| crystal | symmetry | case | functional | calculated band-gap energy [eV] | measured |
|---|---|---|---|---|---|
| FeS | P4/nmm | -1% uniaxial strain along [100] | HISS | 0.00 | FeS (P-62c): band gap 0.1 eV (p-type) |
| monoclinic barium lanthanum yttrium sulfide Ba2LaYS4 | P2/m | - | HSE06 | 0.00 | - |
| cubic silver(I) iodide (AgI) | Fm-3m | - | HLE16 | 2.38 | AgI (phase not stated): band gap 2.8 eV (298 K) |
| tetragonal CaCe2Se2F4 | I4/mmm | - | HSE06 | 2.02 | - |
| orthorhombic barium platinum titanium oxide Ba6PtTi2O11 | Immm | - | HSE06 | 2.94 | - |
| rhombohedral scandium aluminate (ScAlO3) | R32 | - | HSE06 | 6.34 | - |
| tetragonal barium strontium titanium oxide Ba7SrTi8O24 | I4mm | - | HSE06 | 3.32 | - |
| Ca3MgIn4 | P4/mmm | (110) surface, 10.5 Å film | HSE06 | 0.00 | - |
| tetragonal calcium lead molybdenum oxide CaPbMo2O8 | I-4 | - | r2SCAN50 | 6.63 | - |
| tetragonal strontium cobalt oxide Sr2CoO4 | I4/mmm | - | HSE06 | 0.00 | - |
| rock-salt thallium(I) iodide | - | - | HSE06 | 2.61 | TlI (Cmcm): band gap 2.8 eV |
| EuCl3·6H2O | P2/c | - | HSE06 | 3.05 | - |
| hexagonal cesium tantalum selenide CsTaSe3 | P63mc | - | HSE06 | 0.51 | - |
| tetragonal cesium mercury chloride Cs4Hg3Cl10 | I4/mmm | - | HSE06 | 1.05 | - |
| triclinic KZn7Pd7NbF48 | P1 | - | r2SCAN0 | 5.12 | - |
| pyrochlore Cd2Re2O7 | - | - | HSEsol | 0.00 | band gap 0 eV (pyrochlore, a metal, no gap) |
| orthorhombic As3P | Cmcm | - | HSE06 | 0.00 | - |
| rhombohedral mercury indium sulfide Hg3In2S6 | R3 | - | r2SCAN+rVV10 | 0.91 | - |
| InGa5P3As3 | P3m1 | - | HSE06 | 1.12 | - |
| monoclinic titanium oxide Ti5O7 | C2/m | - | HSE06 | 0.00 | - |
| Y4AuC2 | Cmcm | - | r2SCAN | 0.00 | - |
| orthorhombic copper diselenite (CuSe2O5) | Pbcn | - | HSE06 | 3.04 | - |
| hexagonal cesium silver gold oxide Cs6AgAuO2 | P-6m2 | - | DD-r2SCANH | 3.07 | - |
| cubic ordered Al0.75In0.25As | P-43m | - | mTASK | 2.47 | - |